Task: estimate the r2SCAN meta-GGA result for trigonal In7Pb2 (P-31m).
Answer: magnetic moment 0.00 μB per formula unit

Q: What does r2SCAN meta-GGA give for monoclinic Mn3FeGa2 (Cm) (remark: the magnetic order is undecided)?
A: The magnetic moment is 0.00 μB per formula unit.

Q: What does r2SCAN meta-GGA give for C15 TiCr2?
A: The magnetic moment is 0.00 μB per formula unit.

Q: What does r2SCAN meta-GGA give for La8Ga2Ti2O19 (P-1)?
A: The magnetic moment is 0.00 μB per formula unit.

Q: What does PBE+U give for LiCrF4 (I41/amd) (remark: another spin order may be lower)?
A: The magnetic moment is 3.0 μB per formula unit.

Task: estimate the r2SCAN meta-GGA result for monoclinic OsAlO4 (P2_1/c) (remark: other calculations of this phase find no net moment).
Answer: magnetic moment 1.06 μB per formula unit

Task: estimate the r2SCAN+rVV10 result for orthorhombic CaSc2S4 (Pnma).
Answer: magnetic moment 0.00 μB per formula unit

Q: What does r2SCAN meta-GGA give for tetragonal rubidium tetrafluoroaluminate (RbAlF4) (P4/mbm)?
A: The magnetic moment is 0.00 μB per formula unit.

Task: estimate the HISS result for monoclinic FeAuBi3 (P2_1/m) (remark: another spin order may be lower).
Answer: magnetic moment 2.70 μB per formula unit

Task: estimate the r2SCAN meta-GGA result for Sc4Mg3Ag3 (P4/mmm).
Answer: magnetic moment 0.00 μB per formula unit

Q: What does r2SCAN+U+rVV10 give for rhombohedral FeAu3Cl6 (R-3)?
A: The magnetic moment is 0.00 μB per formula unit.

Q: What does r2SCAN+rVV10 give for rhombohedral ErTlTe2 (R-3m) (remark: other calculations of this phase find no net moment)?
A: The magnetic moment is 2.93 μB per formula unit.